Q: What does SevenNet-l3i5 (machine-learned potential) give for TiZnZr (P4/mmm)?
A: The incompressibility is 102 GPa.

Task: estimate the r2SCAN meta-GGA result for Sc2Pt3Cu2 (C2/m).
Answer: incompressibility 139 GPa

Q: What does HSE06+D3 give for Xe (xenon) (P6$_{3}$/mmc)?
A: The incompressibility is 2 GPa.
As measured, it has a bulk modulus of 4.3 GPa (hcp).

Q: What does r2SCAN meta-GGA give for AlO$_{4}$V$_{2}$ (R3m)?
A: The incompressibility is 206 GPa.

Task: estimate the r2SCAN meta-GGA result for Be$_{2}$P$_{4}$SiSn (I-4).
Answer: incompressibility 88 GPa

Task: estimate the r2SCAN meta-GGA result for Al$_{2}$AuCuO$_{4}$ (P-6m2).
Answer: incompressibility 192 GPa

Q: What does r2SCAN meta-GGA give for half-Heusler AlLiSi?
A: The incompressibility is 67 GPa.

Q: What does r2SCAN+rVV10 give for Nb(S2)(P2S6) (Cmce)?
A: The incompressibility is 15 GPa.

Q: What does r2SCAN meta-GGA give for Fe9Ge (C2/m)?
A: The incompressibility is 174 GPa.

Q: What does r2SCAN meta-GGA give for BNi$_{4}$Tm (P6/mmm)?
A: The incompressibility is 181 GPa.

Q: What does r2SCAN meta-GGA give for CrPTa (P-62m)?
A: The incompressibility is 216 GPa.

Task: estimate the r2SCAN meta-GGA result for A15 PdV$_{3}$.
Answer: incompressibility 184 GPa

Task: estimate the r2SCAN+U result for CaF$_{6}$Mn (R-3).
Answer: incompressibility 16 GPa

Q: What does MACE-MPA-0 (machine-learned potential) give for BLa$_{2}$NiPd$_{4}$Pt (I4mm)?
A: The incompressibility is 118 GPa.

Task: estimate the r2SCAN meta-GGA result for GeNdSi (Imma).
Answer: incompressibility 77 GPa

Task: estimate the r2SCAN meta-GGA result for BCoMo (Pnma).
Answer: incompressibility 329 GPa